Calculated properties

According to r2SCAN meta-GGA, tetragonal PdNiMn6N2 (P4/mmm) has a ρλ along the worst axis of 26.8 ×10⁻¹⁶ Ω m² and a spin polarization P of the electric current of -1 %.